formula, space group, functional, surface formation energy per unit area [J/m^2], work function [eV]
Ca5Si7, "P-62m, No. 189", "vdW-DF-cx, for its lowest face", 0.93, 3.72
MnPd5Sb, "P4/mmm, No. 123", "r²SCAN, for its lowest face", 1.29, 4.75
Sc4Ge3, "I-43d, No. 220", "r²SCAN, for its lowest face", 1.40, 3.67
Nb3AlC2, P63/mmc, "r²SCAN, for its lowest face", 2.15, 3.95